{"compound": "filled skutterudite LaRu4P12", "method": "r2SCAN, quasi-harmonic to first order", "r²SCAN orientation-averaged coefficient of linear thermal expansion at room temperature [ppm/°C]": 6.7, "linear thermal expansivity α averaged from 300 K to 1000 K using the r2SCAN meta-GGA [ppm/°C]": 7.6, "thermodynamic Gruneisen parameter γth at room temperature from the r2SCAN meta-GGA": 1.50, "αV BT (300 K, r²SCAN) [MPa/K]": 3.39}